First-principles data

PbGe2SiO8 (P3m1) by DFT (PBEsol) → volume of the unit cell (12 atoms) 269.3 Å³
TiN (Cm) by r2SCAN meta-GGA → cell volume V (Z = 4) 84.48 Å³
Pa6CCl15 (I4mm) by r²SCAN+rVV10 → cell volume V 1181 Å³, number of atoms in the cell 44, volume per atom 26.84 Å³
Cd2PI (I-42d) by r²SCAN+rVV10 → unit-cell volume (Z = 4) 505.1 Å³, volume per atom 31.57 Å³
Hf3Ni3Sb4 (I-43d) by optB88-vdW → cell volume V (40 atoms) 752.0 Å³
CaTiC (P4/nmm) by r2SCAN meta-GGA → unit cell volume 120.1 Å³, number of formula units Z 2
V4Te3Se5 (Pm) by SevenNet-l3i5 (machine-learned potential) → volume of the conventional unit cell 272.2 Å³, number of formula units Z 1
ZrTi3Ni12 (Pnnm) by r2SCAN meta-GGA → unit cell volume (32 atoms) 376.0 Å³
PtPdSi2 (Pmn21) by PET-MAD-S 1.6 (machine-learned potential) → conventional cell volume (Z = 2) 119.3 Å³
Ta2Mo8AlNi (P-1) by r2SCAN meta-GGA → cell volume (Z = 1) 186.9 Å³
Ba2MgSb2O8 (C2/m) by r2SCAN meta-GGA → conventional cell volume (26 atoms) 407.9 Å³
rhombohedral Sb by DFT (PBEsol) → conventional cell volume (hexagonal axes, 6 atoms) 179.3 Å³, volume per atom 29.88 Å³